First-principles data

With PBEsol+DMFT, we obtain for Pd₇Li in Fm-3m, no. 225 (on the lattice of Pd7Ni) a linear specific heat coefficient γ of 36.008 mJ/(mol K²).

Calculations on the CoNi₂Zn(11-20) surface in R-3m, no. 166 (5.0 Å film) with PBEsol+DMFT yield a linear specific heat coefficient γ of 99.92 mJ/(mol K²).

Calculations on LaScSn₆ in P4/mmm, no. 123 with DFT-r2SCAN yield an energy above hull (E_hull) of 69 meV/atom, an E_coh of 3.83 eV/atom, a Fermi-level density of states of 0.59 per eV per atom, a Sommerfeld parameter γ from the bare DOS at EF of 11.04 mJ/(mol K²), a mass density of 7.16 g/cm³ and a DFT+SOC formation energy of -0.388 eV/atom.

With DFT-r2SCAN, we obtain for Ca2Pd4GeSb3 in P-4m2 an energy above hull (E_hull) of 45 meV/atom, an E_coh of 3.94 eV/atom, a Fermi-level density of states of 0.50 per eV per atom, a Sommerfeld parameter γ from the bare DOS at EF of 11.8 mJ/(mol K²), a mass density of 7.24 g/cm³ and a DFT+SOC formation energy of -0.730 eV/atom.

With DFT-r2SCAN, we obtain for SrPt₃P in Cmcm, no. 63 an energy above hull (E_hull) of 33 meV/atom, an E_coh of 5.35 eV/atom, a Fermi-level density of states of 0.45 per eV per atom, a Sommerfeld parameter γ from the bare DOS at EF of 5.35 mJ/(mol K²), a mass density of 12.7 g/cm³ and a DFT+SOC formation energy of -0.864 eV/atom. In experiments on SrPt3P (P4/nmm), the Sommerfeld coefficient is 12.7 mJ/(mol K²) (polycrystal, specific heat).

Calculations on Zr3GaC in Cmcm with DFT-r2SCAN yield an energy above hull (E_hull) of 0.0 meV/atom, an E_coh of 6.29 eV/atom, a Fermi-level density of states of 0.63 per eV per atom, a Sommerfeld parameter γ from the bare DOS at EF of 7.45 mJ/(mol K²) and a mass density of 6.63 g/cm³.

Calculations on Co₂In₃ in P-3m1, no. 164 with PBEsol+DMFT yield a linear specific heat coefficient γ of 24.135 mJ/(mol K²).

With DFT-r2SCAN, we obtain for Ti3FeRu4 in P4/mmm an energy above hull (E_hull) of 12 meV/atom, an E_coh of 6.11 eV/atom, a Fermi-level density of states of 0.30 per eV per atom, a Sommerfeld parameter γ from the bare DOS at EF of 5.76 mJ/(mol K²) and a mass density of 8.87 g/cm³.